DFT results

formula, space group, case, method, remark, result, measured
Cu2Ag3Zn4, C2/m, -, DFT (r2SCAN), "metallic, and in good metals electrons carry most of the heat", bulk over shear modulus 3.84; longitudinal sound speed 4.10 km/s; transverse sound speed 1.80 km/s; mean sound speed 2.04 km/s; Debye temperature 249 K; minimum lattice thermal conductivity 0.72 W/(m K), -
tetragonal In2GeS, I-42d, "temperature: 600, carriers: holes, doping: 19", phonons at Γ and the response to a field (r2SCAN+rVV10), -, "static permittivity, as AMSET was given it 16.8; polar phonon's effective energy 32 meV", -
Ag3PS4(100)/AlAs(110) junction, -, -, r2SCAN+rVV10, -, work of separation 0.699 J/m²; shortest distance across 2.36 Å; interface dipole -0.665 eV, -
trigonal PuNaRbF6, P-31c, -, r2SCAN shifted to the HSE06 gap, -, onset of direct absorption at 1 per μm 6.89 eV; theoretical onset above band gap 2.93 eV; onset of direct absorption at 10 per μm 7.46 eV; direct absorption at 589 nm 0.00 per μm; efficiency of an ideal solar cell 0.5 μm thick by direct absorption 0.0 %, -
tetragonal CdHg2MgTe4, I-42m, -, perturbation theory (r2SCAN), -, "electronic permittivity, as AMSET was given it 8.9", -
Ba11AlAs9, Iba2, temperature: 300, Boltzmann equation in r2SCAN+rVV10, -, "mean width of the phonons, as a share of their frequency, in r2SCAN with dispersion forces at 300 K 3.5 %; share of the lattice thermal conductivity that is tunnelling between modes in r2SCAN with dispersion forces at 300 K 42 %", -
"film of crystalline Nb3ZrC4 on a-HfSiO4, with 7 interfacial O atoms per nm²", -, -, DFT (r2SCAN), a learned potential made the glass; this method failed its lab check, effective work function 4.546 eV, -
rutile MnF2, P42/mnm, -, RPBE, -, bulk modulus 72 GPa, "bulk modulus = 89.81 GPa (rutile, 298 K, adiabatic, Hill average from single-crystal elastic constants, ultrasonic pulse)"
trigonal Zr4CN3, P-3m1, (10-10) slab, DFT (r2SCAN), -, work function 3.05 eV, -
trigonal GaFeRbF6, P312, -, hybrid DFT (HSE06), -, formation energy -2.80 eV/atom, -
Pd12Cu6Sb, R-3, -, RPBE, -, adsorption energy of H by RPBE -0.46 eV; adsorption energy of OH by RPBE 0.60 eV; adsorption energy of H less that of OH by RPBE -1.06 eV, -
Pb2CaBr6, -, "Se-for-Br substitution (next to 3 Pb) in a sheet, 1 in 18", hybrid DFT (HSE06), -, electron affinity 6.18 eV, -
orthorhombic Al4IrBa, Pmma, -, DFT (r2SCAN), -, colour CIELAB (L*) 75; colour CIELAB (a*) -2; colour CIELAB (b*) 2; colour CIELAB (C*) 2, -
Sc3Mg2Ru, P4/mmm, 99Ru Mössbauer spectrum, DFT (r2SCAN), -, isomer shift against Ru metal (Ru) -0.02 mm/s; quadrupole coupling (Ru) 0.34 mm/s; field gradient Vzz (Ru) 4.37 ×10²¹ V/m²; field gradient's asymmetry (Ru) 0.00, -
SrIr2Al5, Immm, -, DFT (r2SCAN), -, field gradient Vzz (Sr) 7.74 ×10²¹ V/m²; field gradient's asymmetry (Sr) 0.21; quadrupole coupling size (Sr) 57.1 MHz; highest NQR line (Sr) 9.48 MHz, -
cubic Zn23Er6, Fm-3m, -, DFT (r2SCAN), -, formation energy -0.35 eV/atom, -
trigonal Al2CuNiCo, P3m1, -, LAK, -, formation energy -0.10 eV/atom, -
Fe2Sb3Se, Pm, -, DFT (r2SCAN), -, log moment slope with log volume 3.60; hydrostatic bulk modulus 58.8 GPa, -
rhombohedral Rh3PtNa3O8, R-3m, -, DFT (r2SCAN), -, mean Bader charge (Na) 0.88 e; mean Bader charge (Pt) 1.46 e; mean Bader charge (Rh) 1.32 e; mean Bader charge (O) -1.01 e, -
YSi0.5Ga0.5, Cmcm, random alloy, DFT (r2SCAN), -, mean sizes of spin moments in atomic spheres (Y) 0.07 μB, -
PdSeO4, C2/c, "+3.6% uniaxial strain along [100], other dimensions held", DD-RSH-CAM, -, theoretical smallest direct gap 5.556 eV, -
Ir(001) on CdF2(110) (fluorite structure), -, -, r2SCAN+rVV10, -, spacing 2.11 Å, -
tetragonal Mn2CuO4, I4_1/amd, -, r2SCAN+U, -, percent change of axes for 1 percent of volume (a) 0.28; percent change of axes for 1 percent of volume (c) 0.44, -
monoclinic C12H10Cl2N2S2, P2_1/c, -, r2SCAN+rVV10, -, hole mass (along b) 2.2 m_e; hole mass (at 9° from the normal to the bc plane) 11 m_e; hole mass (at 9° from c) 44 m_e, -